Computed values

Formula; Space group; Functional; Result
LiMoS2; P-1; r²SCAN; "C44 73.1 GPa; C55 38.7 GPa; C66 48.3 GPa; C14 -0.3 GPa; C15 3.8 GPa; C16 0.5 GPa"
AgAu2; Immm; r²SCAN; "C44 37.1 GPa; C55 14.1 GPa; C66 35.0 GPa"
ZrPdP; Pnma; r²SCAN; "C11 243 GPa; C12 145 GPa; C13 113 GPa; C22 262 GPa; C23 144 GPa; C33 280 GPa"
Sr3Pd4Sn2; C2/m; r²SCAN; "C11 78.0 GPa; C12 39.0 GPa; C13 40.6 GPa; C22 118 GPa; C23 60.4 GPa; C33 101 GPa"